Within SevenNet-l3i5 (machine-learned potential), NiAg3 (space group P4/mmm, no. 123) (remark: doubtful: it relaxed to a cell whose proportions differ from the given one's by over 8%) is found to have a volume of the unit cell of 65.96 Å³, a number of formula units Z of 1 and a volume per atom of 16.49 Å³.

Si3CO8 (space group C2, no. 5) was studied in r2SCAN meta-GGA, where its conventional cell volume (Z = 2) equals 335.5 Å³.

Zr6SnBi (space group Pm-3, no. 200) was studied in r2SCAN meta-GGA, where its unit cell volume equals 181.8 Å³, its number of formula units Z equals 1 and its volume per atom equals 22.72 Å³.

Zn4Pt2GaSi (space group P-6m2, no. 187) was studied in r²SCAN+rVV10+SOC, where its volume of the conventional unit cell (Z = 1) equals 120.9 Å³.

Within GGA-PBE, orthorhombic CaFeO3 is found to have a cell volume of 213.2 Å³, a number of formula units Z of 4 and a volume per atom of 10.66 Å³.

Ta2Cu3Ga (space group P2/m, no. 10) was studied in PET-OMat-S (machine-learned potential), where its unit cell volume equals 88.26 Å³ and its number of formula units Z equals 1.

BeAl2SiN4 (space group Pc, no. 7) was studied in r2SCAN meta-GGA, where its conventional cell volume equals 149.6 Å³ and its number of atoms in the cell equals 16.

Within r2SCAN meta-GGA, YWF6 (space group Fm-3m, no. 225) is found to have a volume of the unit cell (Z = 4) of 599.7 Å³.

Within GGA-PBE, Ba2InTaO6 (space group P4/mmm, no. 123) is found to have a volume of the unit cell of 149.2 Å³, a number of formula units Z of 1 and a volume per atom of 14.92 Å³.

Pb3Se2Te (space group P-3m1, no. 164) was studied in PET-OMat-S (machine-learned potential), where its unit cell volume equals 190.6 Å³ and its number of atoms in the cell equals 6.

Pt2Si (space group I4/mmm, no. 139) was studied in SCAN, where its unit cell volume (Z = 2) equals 89.63 Å³ and its volume per atom equals 14.94 Å³.

Li2BaI4 (space group I-42d, no. 122) was studied in r²SCAN+rVV10, where its cell volume V (Z = 4) equals 1050 Å³.

Li2TiMoO6 (space group P4/mmm) was studied in r2SCAN meta-GGA, where its conventional cell volume (Z = 1) equals 112.3 Å³.

normal spinel MgAl2O4 was studied in PW91, where its unit cell volume (Z = 8) equals 543.3 Å³ and its volume per atom equals 9.701 Å³.

Within PET-OMat-S+D3(BJ) (machine-learned potential), Mg2Cd2ZnTe5 (space group R3m, no. 160) is found to have a unit cell volume (hexagonal axes) of 980.7 Å³ and a number of formula units Z of 3.

Within PET-OMat-S (machine-learned potential), Ba4Zn (space group I4/m, no. 87) is found to have a unit cell volume of 508.0 Å³ and a number of atoms in the cell of 10.